Simulation summary

rhombohedral Cs2Ni3VF12 in R-3m, rhombohedral was studied in r²SCAN+U, where its volume equals 15 Å³/atom. K3Bi3Te2SSe3 in Cm was studied in HSE06, where its computed smallest direct gap equals 1.777 eV. Within r²SCAN, Y3IrAl3SnSi in P-6 is found to have a plasma frequency of 2.85 eV, a rms Fermi velocity of 5.11 ×10⁵ m/s, a resistivity times mean free path of 31.9 ×10⁻¹⁶ Ω m², a lowest plasma frequency of 2.70 eV, a highest plasma frequency of 3.14 eV and a resistivity times mean free path along best axis of 23.3 ×10⁻¹⁶ Ω m². orthorhombic MnSe2 in Cmce, orthorhombic was studied in r²SCAN+rVV10, where its mean Bader basin volume (Mn) equals 10.2 Å³ and its mean Bader basin volume (Se) equals 27.0 Å³. A sulfur vacancy (V(S)) in orthorhombic Sr2SnS4 in Ama2, orthorhombic (4b (0.25 0.07 0.81), allowed μi giving the lowest defect E_form) was studied in r²SCAN+rVV10 with HSE06 band edges (remark: further charges may be stable), where its formation energy with Fermi level in mid gap equals 1.24 eV. triclinic C15H15O2RuS in P-1, triclinic was studied in r²SCAN+rVV10, where its hole mass (at 11° from c) equals 2.2 m_e and its hole mass (at 12° from the normal to the bc plane) equals 4.6 m_e. monoclinic AlInGa6Te6Se2 in Cm, monoclinic was studied in rev-vdW-DF2, where its energy of mixing from InGa3Te3Se and AlGa3Te3Se in the P3m1 structure equals -4.780 meV/atom. hexagonal Ti5Co in P63/mmc, hexagonal was studied in r²SCAN, where its log moment slope with log volume equals 15.0 and its hydrostatic bulk modulus equals 123 GPa. Ge3SiO8 in P3221 was studied in r²SCAN, where its Frohlich binding (hole) equals 865 meV and its Frohlich binding (electron) equals 129 meV. Within PBEsol+SOC, tetragonal Pt5ZnP in P4/mmm, tetragonal is found to have an electron phonon coupling lambda of 0.32, a three lowest branches share of lambda of 35 %, a superconducting temperature of 0.00 K, a superconducting temperature anisotropic of 0.00 K, a Sommerfeld coefficient with phonon enhancement of 10 mJ/(K² mol of formula units) and a states of both spins at Fermi level of 0.48 per eV per atom. monoclinic C10H6N2S2 in C2/c, monoclinic was studied in r²SCAN+rVV10, where its mean Bader charge (C) equals 0.19 e, its mean Bader charge (H) equals 0.09 e, its mean Bader charge (N) equals -1.29 e and its mean Bader charge (S) equals 0.07 e. Within r²SCAN+U, orthorhombic Y2UPuO8 in Pmmm, orthorhombic is found to have a site moments (U) of 0.04 μB and a site moments (Pu) of 3.62 μB. The (123) face of orthorhombic La3Mg7In4 in Immm, orthorhombic was studied in r²SCAN+rVV10, where its surface energy equals 1.0 J/m2. Within HSE06, trigonal Cs3CaZn2F9 in P-3m1, trigonal is found to have a computed band gap of 7.4 eV. Within PBEsol, Ni3Co3Ga2 in Pmmm (+2.4% biaxial strain in the (001) plane) is found to have a lattice constant a of 3.543 Å, a lattice constant b of 3.699 Å, a lattice constant c of 6.841 Å, a density of 9.118 g/cm³, a mean distance to the nearest neighbour of 2.452 Å and a shortest distance from Ga to its first shell of neighbours of 2.454 Å. Within r²SCAN+U, orthorhombic BiCuNiO4 in Imma, orthorhombic is found to have a field gradient Vzz (Bi) of -31.4 ×10²¹ V/m², a field gradient's asymmetry (Bi) of 0.76, a quadrupole coupling size (Bi) of 320 MHz, a highest NQR line (Bi) of 50.8 MHz, a field gradient Vzz (Cu) of 1.18 ×10²¹ V/m² and a field gradient's asymmetry (Cu) of 0.75.